Calculated properties

Compound & Space group & Method & Remark & Result \\
\hline
cubic Pt3K & Pm-3m, no. 221 & r2SCAN & - & total spin moment 0.00 μB/formula unit \\
LiRh2OsO6 & Pmn21 & r2SCAN & - & magnetic moment per formula unit 1.0 μB \\
cubic MnZn3Se4 & P-43m, no. 215 & r2SCAN & - & total spin moment per formula unit 0.00 μB \\
AgMg2AlTe4 & I-42m & HSE06+D3 & - & total spin moment 0.00 μB/formula unit \\
orthorhombic Fe8Zn3NiO16 & Pmm2, no. 25 & PBE+U & another spin order may be lower & total magnetic moment 1.99 μB per formula unit \\
tetragonal AlFeCoO4 & P4_1, no. 76 & r2SCAN+U & - & net moment m per formula unit 8.00 μ_B \\
RbTiTaO5 & Pnma & r2SCAN & - & magnetic moment 0.00 μB/formula unit \\
V5IrPt4 & P4/mmm & r2SCAN & - & net moment m per formula unit 0.00 μ_B \\
antiperovskite Mn4N & Pm-3m, no. 221 & WC & doubtful & magnetic moment per formula unit 1.23 μB \\
rhombohedral AlTiCe2O6 & R-3, no. 148 & r2SCAN & another spin order may be lower & total magnetic moment 3.0 μB per formula unit \\
RbK2Cu2Cl6 & C2/m & r2SCAN+U+rVV10 & - & total magnetic moment 1.00 μB/formula unit \\
UAl3 & Pm-3m & PBEsol+SOC & - & total spin moment 0.00 μB per formula unit \\
tetragonal CrTi4N4 & I4/m, no. 87 & PBEsol+SOC & another spin order may be lower & total magnetic moment per formula unit 0.61 μB \\
cubic SrRuO3 & Pm-3m & PBEsol & not the ground state & net moment m per formula unit 1.54 μ_B \\
tetragonal AlPt4Pd3 & I4/mmm, no. 139 & r2SCAN & - & total spin moment 0.55 μB per formula unit \\
rhombohedral TaTeSe & R3m, no. 160 & optB86b-vdW & - & magnetic moment 0.00 μB/formula unit \\